Computed values

Formula & Symmetry & Functional & Result \\
\hline
Ti2CrSi2 & P4/mbm & DFT (r2SCAN) & N_3d(E$_F$) of Ti in states/(eV·Ti atom) 0.61; N_3d(E$_F$) of Cr in states/(eV·Cr atom) 0.62; N_3p(E$_F$) of Si in states/(eV·Si atom) 0.11 \\
Ta$_8$Te$_3$ & R$\bar{3}$m, #166 & optPBE-vdW & V/N 20.3 A^3/atom \\